Calculated properties

Crystal & Symmetry & Theory & n-type conductivity effective mass from HSE06 bands [m0] \\
\hline
zinc-blende GaP & F-43m & a thermal average over PBEsol's bands (fitted to HSE06's) & 0.352 \\